According to r2SCAN+U and HSE06, ZrVSi<sub>2</sub>O<sub>7</sub> (C2, No. 5) (remark: signs depend on the cell's orientation) has a piezoelectric coefficient d<sub>34</sub> of 2.2 pC/N and a piezoelectric coefficient d<sub>36</sub> of -1.1 pC/N. According to WC, MgLa2N2 (I4/mmm) (remark: doubtful: it includes the strain energy of another functional's geometry) has a ΔH<sub>f</sub> of -1.27 eV per atom. According to SOGGA11, TiPd2 (I4/mmm) has a lowest optical phonon frequency at Γ (imaginary shown as negative) of 121.6 cm⁻¹. According to r²SCAN, Ho<sub>3</sub>Ni<sub>6</sub>Ga<sub>2</sub> (Im-3m, No. 229) has a number of electrons in occupied 4p states per Ga atom of 2.5 and a normalized first moment of the occupied Ga 4p projected density of states about E<sub>F</sub> of -3.35 eV. At the r2SCAN+rVV10 level, SnGeSe<sub>4</sub> (P-42c, No. 112) (calculated at 300 K) shows a frequency at which the normalised accumulated lattice thermal conductivity for 100 nm crystallites reaches 50% of 35 cm⁻¹ and a frequency at which the normalised accumulated lattice thermal conductivity for 100 nm crystallites reaches 90% of 91 cm⁻¹. At the r2SCAN+rVV10 level, Zn2Br3Cl (Pmm2) shows a distance to the convex hull of 3 meV per atom, a cohesive energy of 2.63 eV per atom and a crystal density of 4.18 g/cm3. At the r²SCAN level, Mg5Bi (Pmmn) shows an average QTAIM charge of Mg of 0.52 e and an average QTAIM charge of Bi of -2.59 e. Experiment gives LiTaO3 (R3c) a refractive index of 2.18. At the HSE06+BSE level, ilmenite-type LiTaO<sub>3</sub> (R-3, No. 148) shows an exciton binding energy (lowest direct state) of 1.275 eV, a lowest optically allowed excitonic transition energy of 4.807 eV and a real part of the complex refractive index at 589 nm with excitonic effects of 2.092. According to r2SCAN+U, CaCrO(PO<sub>4</sub>) (C2/c, No. 15) (calculated at 300 K) has a median mean free path (MFP) of heat-conducting phonons of 8.1 nm, a median velocity of the phonons responsible for heat conduction of 3.6 km/s and a τ<sub>median</sub> of heat-conducting phonons of 2.1 ps. At the HSE06 + SOC level, the junction between Al<sub>0.375</sub>Ga<sub>0.625</sub>As<sub>0.625</sub>Sb<sub>0.375</sub> and In<sub>0.25</sub>Ga<sub>0.75</sub>As<sub>0.6875</sub>Sb<sub>0.3125</sub>, pseudomorphic on InP(001) shows a conduction band offset (second layer relative to the first layer) of -0.502 eV, a valence band offset (first layer relative to the second layer) of -0.169 eV, a calculated bandgap of the first layer of 1.221 eV and a calculated bandgap of the second layer of 0.550 eV. At the r2SCAN-L level, Sn3VS2Se6 (P3m1) shows an electronic density of states near the Fermi level (within about 0.4 eV) of 0.322 states/eV per atom, a spin polarization around the Fermi energy of 67.61 % and a largest atomic spin magnetic moment of 1.565 μB. According to r²SCAN, TiNb<sub>3</sub> (Fm-3m, No. 225) has an average volume of titanium atoms by Bader partitioning of 12.1 Å³ and an average volume of niobium atoms by Bader partitioning of 19.8 Å³. According to r2SCAN+SOC, a (11-20)-oriented Y<sub>3</sub>C surface (R-3m, No. 166) (t<sub>film</sub> = 5.3 Å) has an electronic density of states near the Fermi level (within about 0.2 eV) of 1.243 states/eV per atom. At the r2SCAN+rVV10 level, RbAgCdSe<sub>2</sub> (Cmme, No. 67) shows an electron band mass of 0.27 m0. According to r2SCAN+U, FeTa<sub>3</sub>(PO<sub>4</sub>)<sub>6</sub> (R3, No. 146) has a number of electrons in occupied 3d states per Fe atom of 5.5, an occupied Fe 3d band centre relative to the VBM of -5.36 eV, a number of electrons in occupied 5d states per Ta atom of 2.3, an occupied Ta 5d band centre relative to the VBM of -4.77 eV, a number of electrons in occupied 3p states per P atom of 1.0 and an occupied P 3p band centre relative to the VBM of -5.24 eV. At the r²SCAN level, MgNi<sub>2</sub>Sn<sub>4</sub> (R-3m, No. 166) shows an absorption cross section per particle volume (C<sub>abs</sub>/V) for a small sphere immersed in water, 400 to 700 nm of 14 μm²/μm³ and an absorption cross section per particle volume (C<sub>abs</sub>/V) for a small sphere immersed in water, 700 to 1350 nm of 5.7 μm²/μm³. According to BEEF-vdW, a Ti atom occupying a Ta lattice site in TaB (Cmcm, No. 63) (substitution level 1/14) has an electronic density of states near the Fermi level (within about 0.4 eV) of 0.200 states/eV per atom. According to r2SCAN+rVV10, KAuSe2 (P4/mbm) has an electric field gradient V<sub>zz</sub> at K of 0.51 ×10²¹ V/m², a (V<sub>xx</sub> − V<sub>yy</sub>)/V<sub>zz</sub> at the K site of 0.00, a magnitude of C<sub>Q</sub>(K) of 0.743 MHz, a highest ν<sub>NQR</sub>(K) of 0.371 MHz, an electric field gradient V<sub>zz</sub> at Se of -38.2 ×10²¹ V/m² and a (V<sub>xx</sub> − V<sub>yy</sub>)/V<sub>zz</sub> at the Se site of 0.06. According to r2SCAN+rVV10, Rb<sub>4</sub>Sb<sub>2</sub>S<sub>5</sub> (Cm, No. 8) has an electron mass parallel to the b-axis of 0.96 m0, an electron effective mass along a direction 11° from [101] of 1.0 m0 and an electron effective mass along a direction 3° from [10−1] of 6.0 m0. According to rVV10, Lu<sub>2</sub>PbI<sub>2</sub> (R-3m, No. 166) (-2.25% biaxial strain parallel to (0001)) has a lowest optical phonon frequency at Γ (imaginary shown as negative) of 53.95 cm⁻¹. At the r²SCAN level, LaAg<sub>8</sub>Ga<sub>4</sub> (I4/mmm, No. 139) shows a width of the hyperbolic frequency range of 0.00 eV and a mean interband ε″ (800–2500 nm) of 48. At the HSE06 level, CdBe<sub>4</sub>Te<sub>5</sub> (I-4, No. 82) shows a net magnetization of 0.00 μB/atom. According to r²SCAN, Zr<sub>3</sub>Cu<sub>5</sub>Al<sub>6</sub> (Pmmn, No. 59) has a net magnetization of 0.04 μB/atom. According to r²SCAN, Ta<sub>5</sub>W<sub>4</sub> (I4/mmm, No. 139) has a L* (CIELAB colour) of 78, an a* (CIELAB colour) of 0.00, a b* (CIELAB color) of 2 and a CIE 1976 a,b chroma of 2. At the r²SCAN level, Sc4Zn2InGa (R-3m) shows a N(E<sub>F</sub>) of 0.68 per eV per atom. According to r²SCAN, MgPd<sub>6</sub>In (P-6m2, No. 187) has a volume of 15.7 Å³ per atom. At the SevenNet-l3i5 (machine-learned potential) level, LuHfZr<sub>2</sub>N<sub>4</sub> (P2/m, No. 10) shows a VRH shear modulus G of 125.9 GPa, an E<sub>VRH</sub> of 321.9 GPa, a ν (Hill average) of 0.278, a polycrystalline P-wave velocity of 6.413 km/s, a v<sub>t</sub> (polycrystal) of 3.554 km/s and a Debye characteristic temperature from elastic data of 510.3 K. According to r2SCAN+rVV10, La<sub>3</sub>BiTe<sub>2</sub> (P-3m1, No. 164) has a N(E<sub>F</sub>) of 0.53 per eV per atom. At the r2SCAN with HSE06 band edges level, Ni on Zn's site in ZnAlON (Pmc21) (in equilibrium with the phases into which the crystal would decompose) (remark: further charges may be stable) shows a formation energy in the +2 charge state with the Fermi level at the valence band maximum of 2.62 eV, a formation energy in the +1 charge state with the Fermi level at the valence band maximum of 1.67 eV, a formation energy in the 0 charge state with the Fermi level at the valence band maximum of 2.66 eV, a formation energy in the -1 charge state with the Fermi level at the valence band maximum of 5.72 eV and a formation energy in the -2 charge state with the Fermi level at the valence band maximum of 9.86 eV. At the r²SCAN level, Ta<sub>3</sub>SnC<sub>2</sub> (P6<sub>3</sub>/mmc, No. 194) shows a nearest-neighbour bond length d(Ta–C) of 2.18 Å and a nearest-neighbour bond length d(Ta–Sn) of 2.98 Å. According to r2SCAN+U and HSE06, ZnMnTeO<sub>6</sub> (P-31c, No. 163) has a static dielectric constant of 13.8. According to r²SCAN, Ba2Mg (I4/mmm) has a distance to the convex hull of 7 meV per atom, a cohesive energy of 1.97 eV per atom and a crystal density of 3.27 g/cm3.